Computed values

At the r2SCAN+rVV10 level, GaCdSbTe (R3m) shows a band centre from the valence band top (filled shells, Te 5p) of -2.54 eV. At the r2SCAN level, Ba3Mg2In9 (Immm) shows an interband ε2 (0.5 eV) of 58, an interband ε2 (0.75 eV) of 33, an interband ε2 (1 eV) of 30, an interband ε2 (1.25 eV) of 28, an interband ε2 (1.5 eV) of 36 and an interband ε2 (2 eV) of 27. At the HSE12s level, the (010) surface of Y3RhPd2In2Sn (Amm2) (13.2 Å film) shows a work function of 3.53 eV. At the r2SCAN+U level, TaMnNiO6 (P4_2nm) shows a states at the Fermi level of 0.048 per eV per atom. At the r2SCAN+rVV10 shifted to the HSE06 gap level, C14H11ClN4O2S (P-1) shows a refractive index at 589 nm (at 35° from a) of 1.84, a refractive index at 589 nm (at 52° from c) of 1.98 and a refractive index at 589 nm (at 24° from b) of 2.06. At the r2SCAN level, Cu2Ni5Mo (I4/mmm) shows an absorption of a small sphere in water (400 to 700 nm) of 9.8 μm²/μm³ and an absorption of a small sphere in water (700 to 1350 nm) of 2.5 μm²/μm³. At the r2SCAN+rVV10 shifted to the HSE06 gap level, C2H5Cl (P2_1/c) shows a refractive index at long wavelengths of 1.58, an electronic permittivity of 2.50, a refractive index at 589 nm of 1.59, a birefringence at long wavelengths of 0.109, a birefringence at 589 nm of 0.115 and a Abbe number of 64. According to r2SCAN, MgGaN (P4/nmm) has a states at the Fermi level of 0.086 per eV per atom. At the r2SCAN+rVV10 level, gamma′-GaSe (R-3m) shows an electron effective mass of 0.16 m_e. In experiments on GaSe (phase not stated), the electron mass is 0.5 m_e (in the basal plane, indirect-gap conduction band minimum). At the r2SCAN level, Zr3O (P6_322) shows a bulk modulus of 141 GPa. At the r2SCAN level, OsAlBaO6 (P312) shows an electrons per atom (filled shells, Ba 5p) of 5.9, a band centre from the valence band top (filled shells, Ba 5p) of -11.43 eV, an electrons per atom (filled shells, Al 3p) of 0.6, a band centre from the valence band top (filled shells, Al 3p) of -5.16 eV, an electrons per atom (filled shells, Os 5d) of 4.8 and a band centre from the valence band top (filled shells, Os 5d) of -6.16 eV. At the r2SCAN+rVV10 level, FrCeSe2 (R-3m) shows a nearest neighbours (Ce–Se) of 3.00 Å and a nearest neighbours (Fr–Se) of 3.68 Å. At the r2SCAN+rVV10 level, C13H13N3O6 (P-1) shows an electrons per atom (filled shells, N 2p) of 2.5 and a band centre from the valence band top (filled shells, N 2p) of -6.69 eV. According to r2SCAN, Cu7Rh (Fm-3m) (biaxial ε∥ = -2%, (001) plane) has a volume of 11.7 Å³/atom. At the r2SCAN+SOC level, GaInAsP (R3m) (remark: The undoped crystal's own electrons and holes change the coefficient by 10 μV/K or more up to 10¹⁸ per cm³ at 600 K and up to 10¹⁹ at 900 K, and the second set's often at heavier doping and lower temperature too. Those values, of which some even have their sign reversed, hang on the gap, and on giving electrons and holes the same relaxation time. r2SCAN usually makes a gap too narrow. HSE06 gives these bands a gap of 0.61 eV) shows a undoped Seebeck coefficient (a, 300 K) of -228 μV/K, a undoped Seebeck coefficient (a, 600 K) of -144 μV/K, a undoped Seebeck coefficient (a, 900 K) of -108 μV/K, a undoped Seebeck coefficient (c, 300 K) of -452 μV/K, a undoped Seebeck coefficient (c, 600 K) of -238 μV/K and a undoped Seebeck coefficient (c, 900 K) of -156 μV/K. At the HISS+SOC level, the (11-20) facet of Hf2S (dihafnium sulfide) (P-3m1) (6.8 Å slab) shows a density of states within about 0.2 eV of the Fermi level of 0.360 states/eV per atom. According to r2SCAN, Ir2RuV (P4/mmm) has an interband ε2 (0.5 eV) of 66, an interband ε2 (0.75 eV) of 53, an interband ε2 (1 eV) of 66, an interband ε2 (1.25 eV) of 70, an interband ε2 (1.5 eV) of 57 and an interband ε2 (2 eV) of 43. According to r2SCAN, HfAg3F9 (Cc) has a volume of 13.8 Å³/atom. At the r2SCAN level, MnNiTlSe3 (P2_1/m) shows a states at the Fermi level of 0.44 per eV per atom. At the DD-RSH-CAM level, the point defect Nb_Sn in 1T-tin(IV) selenide (P-3m1) shows a transition level above valence band (+1/0) of 0.69 eV and a transition level below conduction band (+1/0) of 0.76 eV. At the DD-RSH-CAM level, the point defect Sn_C in Si2CN4 (Aea2) shows a zero phonon line (electron capture at charge 0) of 3.89 eV, a relaxation energy (electron capture at charge 0) of 1.55 eV, a mean phonon energy (electron capture at charge 0) of 62 meV, a lower bound on the Huang Rhys factor (electron capture at charge 0) of 25.0, a classical barrier to nonradiative capture (electron capture at charge 0) of 0.89 eV and an emission peak if radiative (electron capture at charge 0) of 2.34 eV. At the r2SCAN level, Pt3Ge (Cmcm) shows a calculated band gap with spin-orbit coupling of 0.00 eV. According to r2SCAN, Ag2BiScSe4 (P2/m) has a hole mass (at 16° from c) of 0.10 m_e, a hole mass (at 16° from the normal to the bc plane) of 0.51 m_e and a hole mass (along b) of 0.60 m_e. According to a dielectric-dependent hybrid+SOC, K0.5Na0.5NbO3/Sr0.5Pb0.5SnO3, strained to K0.5Na0.5NbO3 (001) (remark: this method failed a lab check: barrier for electrons) has an electron barrier from the first layer into the second of 0.877 eV. At the PBEsol level, AlBP2 (Pmn2_1) (+1.5% [100] uniaxial strain) shows an energy relative to the unstrained cell of 2.098 meV/atom and a uniaxial stress, positive in tension of 2.897 GPa. According to r2SCAN, Zr3GeB (Cmcm) has an interband ε2 (0.5 eV) of 42, an interband ε2 (0.75 eV) of 31, an interband ε2 (1 eV) of 24, an interband ε2 (1.25 eV) of 23, an interband ε2 (1.5 eV) of 21 and an interband ε2 (2 eV) of 15. At the HSE06 level, AlZn2Au6Ag (P4mm) shows a calculated band gap of 0.00 eV. According to HSE06, Bi on Ti's site in amorphous TiO2 (mean over sites) (remark: this method failed its lab check; a learned potential made the glass) has an effective correlation energy U (charge 0) of -0.72 eV. At the r2SCAN+rVV10 level, Cd7P10 (Fdd2) shows a density of 4.97 g/cm³, an energy above competing phases of 7 meV/atom and a cohesive energy of 2.79 eV/atom. At the r2SCAN level, Hf2Nd2O5S2 (I4/mmm) (remark: 4f levels left out) shows an energy above hull of 0.0 meV/atom, a density of 6.90 g/cm³ and a formation energy with spin-orbit coupling of -3.389 eV/atom. According to r2SCAN+rVV10, ScPSe2S2 (P-1) has a shear modulus of 14.5 GPa, a Young's modulus of 36.2 GPa, a Poisson ratio of 0.25, a density of 3.48 g/cm³, a hydrostatic bulk modulus of 20.0 GPa and a universal anisotropy index of 3.3. According to r2SCAN, ScZr9In2 (P4/mmm) has a mean Bader charge (Sc) of 1.18 e, a mean Bader charge (Zr) of 0.20 e and a mean Bader charge (In) of -1.49 e.